{"compound": "La2CuGa7", "space_group": "P-4m2", "method": "r²SCAN", "energy above hull [meV/atom]": 16, "cohesive energy [eV/atom]": 3.74, "states at Fermi level [per eV per atom]": 0.18, "unenhanced Sommerfeld coefficient [mJ/(mol K²)]": 4.2, "density [g/cm³]": 7.01}
{"compound": "BGGSe (BaGa2GeSe6)", "space_group": "P1, #1", "method": "r2SCAN, harmonic", "vibrational entropy at 298 K by r2SCAN [J/(mol K)]": 397, "highest phonon at Γ without the LO shift by r2SCAN [cm⁻¹]": 291, "most imaginary phonon (negative, or 0 if there is none) by r2SCAN [cm⁻¹]": 0, "lowest optical phonon at Γ (negative if imaginary) by r2SCAN [cm⁻¹]": 44, "mean phonon frequency by r2SCAN [cm⁻¹]": 146, "zero-point energy by r2SCAN [meV per atom]": 27.1}
{"compound": "YAu3Ga2", "space_group": "C2/m, #12", "method": "r²SCAN", "energy above hull [meV/atom]": 19, "cohesive energy [eV/atom]": 3.91, "states at Fermi level [per eV per atom]": 0.34, "unenhanced Sommerfeld coefficient [mJ/(mol K²)]": 4.86, "density [g/cm³]": 11.73, "formation energy with spin-orbit coupling [eV/atom]": -0.590}
{"compound": "Rh2Al3(0001) surface", "space_group": "P-3m1, #164", "system": "t_film = 10.2 Å", "method": "PBEsol+DMFT", "electronic heat capacity coefficient γ [mJ/(mol K²)]": 5.805}